Calculated properties

Task: estimate the DFT (LDA) result for GaScY6N8 (C2/m).
Answer: unit cell volume 416.8 Å³ and number of formula units Z 2

Task: estimate the r2SCAN+rVV10 result for Ir2SnSb (P-6m2).
Answer: unit cell volume 76.96 Å³ and number of atoms in the cell 4

Q: What does DFT-PBE give for Ge2N2O (Cmc2_1)?
A: The cell volume V is 285.2 Å³ and the number of atoms in the cell is 20.

Task: estimate the r2SCAN+rVV10 result for NaMgAlIrO6 (P312).
Answer: unit cell volume 124.1 Å³ and number of atoms in the cell 10

Task: estimate the optB86b-vdW result for AlSnTe3 (P-31m).
Answer: unit cell volume (10 atoms) 322.7 Å³ and volume per atom 32.27 Å³

Task: estimate the PET-OMat-S (machine-learned potential) result for baddeleyite-type titanium dioxide (P2_1/c).
Answer: volume of the conventional unit cell 119.7 Å³ and number of formula units Z 4

Q: What does DFT (r2SCAN) give for GaAuTi (F-43m)?
A: The conventional cell volume is 221.3 Å³, the number of formula units Z is 4 and the volume per atom is 18.44 Å³.

Task: estimate the DFT-PBEsol result for NiPd2PtGe2 (P-4m2).
Answer: unit cell volume 86.46 Å³, number of atoms in the cell 6 and volume per atom 14.41 Å³

Task: estimate the AM05 result for Nb2S5 (Pmmn).
Answer: cell volume V (Z = 2) 388.3 Å³

Q: What does DFT (r2SCAN) give for CsSnF3 (Pm-3m)?
A: The cell volume V (Z = 1) is 106.0 Å³.

Task: estimate the hybrid DFT (HSE06) result for LaYO3 (Pmn21).
Answer: unit-cell volume 285.3 Å³ and number of atoms in the cell 20

Task: estimate the DFT (r2SCAN) result for Al2V3HfC2 (P3m1).
Answer: volume of the conventional unit cell (8 atoms) 103.7 Å³

Task: estimate the r2SCAN+rVV10 result for FeTe (C2/m).
Answer: unit-cell volume 535.7 Å³, number of atoms in the cell 24 and volume per atom 22.32 Å³

Task: estimate the r2SCAN+rVV10 result for ordered LaCoGe0.5Si0.5 (P4mm).
Answer: cell volume (6 atoms) 120.1 Å³

Task: estimate the DFT (LDA) result for K2S (Fm-3m).
Answer: unit cell volume 371.4 Å³ and number of formula units Z 4

Q: What does SevenNet-l3i5 (machine-learned potential) give for TaVO4 (Cmmm)?
A: The volume of the unit cell (12 atoms) is 138.4 Å³.

Task: estimate the WC result for Hf4SiP (I422).
Answer: volume of the unit cell (Z = 2) 213.7 Å³

Task: estimate the DFT (r2SCAN) result for AlCu3 (Pnma).
Answer: cell volume V (16 atoms) 194.4 Å³

Task: estimate the DFT-PBEsol result for anatase hafnium oxide.
Answer: unit cell volume 167.1 Å³, number of formula units Z 4 and volume per atom 13.92 Å³

Task: estimate the DFT-PBEsol result for InZn2LaMg (I-4m2).
Answer: unit cell volume 218.4 Å³ and number of atoms in the cell 10

Q: What does DFT (r2SCAN) give for Y2MnGe2 (C2/m)?
A: The unit cell volume (20 atoms) is 421.8 Å³ and the volume per atom is 21.09 Å³.

Task: estimate the DFT (r2SCAN) result for SrSnN2 (R-3m).
Answer: unit-cell volume (hexagonal axes) 173.3 Å³ and number of atoms in the cell 12

Task: estimate the DFT-PBEsol result for A15 SnTa3.
Answer: unit cell volume (Z = 2) 145.8 Å³

Task: estimate the hybrid DFT (HSE06) result for Pb2Pd4Mg3 (P-3m1).
Answer: unit cell volume (9 atoms) 162.6 Å³

Task: estimate the DFT-PBE result for Al6N5P (Cm).
Answer: cell volume V (24 atoms) 289.7 Å³

Q: What does DFT-PBEsol give for SnMgBa4 (P4/mmm)?
A: The volume of the conventional unit cell (Z = 1) is 270.8 Å³ and the volume per atom is 45.13 Å³.

Q: What does DFT-PBEsol give for Ga3Sb2P (Cm)?
A: The cell volume (Z = 2) is 304.9 Å³.

Task: estimate the vdW-DF-cx result for CaGeCl4 (C2/m).
Answer: unit cell volume 324.0 Å³, number of atoms in the cell 12 and volume per atom 27.00 Å³

Task: estimate the DFT (r2SCAN) result for Ga3AgHf2 (Cm).
Answer: cell volume V (Z = 2) 209.5 Å³

Task: estimate the DFT-PBE result for MgO (Fm-3m).
Answer: volume of the conventional unit cell 76.97 Å³ and number of formula units Z 4

Task: estimate the SevenNet-l3i5 (machine-learned potential) result for hcp Ag (P63/mmc).
Answer: unit cell volume (2 atoms) 36.11 Å³

Q: What does DFT (r2SCAN) give for Ga4BeS7 (Imm2)?
A: The conventional cell volume is 490.3 Å³, the number of atoms in the cell is 24 and the volume per atom is 20.43 Å³.